First-principles data

Crystal  Symmetry  Case  Functional  Result
TbPO$_4$(100)/ScPtSb(110) interface  -  -  r2SCAN+rVV10  interfacial work of separation 1.61 J/m2; minimum atom–atom distance between film and substrate 2.06 angstrom; interface dipole (ID) -0.153 eV
Li3TcH6  Pnnm  -  r2SCAN meta-GGA  imaginary part of the dielectric constant due to interband transitions at 3 eV 4.5; imaginary part of the dielectric constant due to interband transitions at 5 eV 3.5
BaPtS$_2$  Cmcm  -  r2SCAN+rVV10 shifted to the HSE06 gap  calculated optical absorption onset relative to E$_g$ 0.65 eV; direct-transition absorption onset at α = 10 × 10⁴ cm⁻¹ 2.84 eV; optical absorption coefficient for vertical transitions at a wavelength of 589 nm 6.6 per μm; maximum theoretical PV efficiency for a 0.5-micrometer-thick absorber (direct absorption only) 19.4 %
GdOBr  P4/nmm  (0 0 1) slab, terminated by Br over Gd, from the bulk band edges  HSE06 hybrid DFT  valence band maximum below the vacuum level 7.83 eV
InAsS3  Pnma  -  r2SCAN and r2SCAN+rVV10  high-frequency dielectric constant 7.89; lattice contribution to the static dielectric constant 10.9; optical index n 2.81; double refraction 0.525; R (below E$_g$) 0.225; electronic polarizability 19.2 Å³ per formula unit
ZnIn2SnP4  I-42m  electrons  r2SCAN with spin–orbit coupling  maximum S²σ/τ at 300 K for abs(S) ≥ 100 μV/K 1.2 ×10¹⁰ W/(m K² s); maximum S²σ/τ at 600 K for abs(S) ≥ 100 μV/K 12 ×10¹⁰ W/(m K² s)
Ti$_2$FeRu  P4/mmm  -  r2SCAN meta-GGA  shear modulus μ 102 GPa; Young's modulus (Y) 258 GPa; Poisson ratio 0.26; calculated density 7.63 g/cm^3; bulk modulus 183 GPa; elastic anisotropy (universal index) 0.38
Y$_6$ZnIn$_5$  Cmmm  -  r2SCAN meta-GGA  ε$_1$ at 633 nm -3.5; optical dielectric constant (imaginary part, 633 nm) 25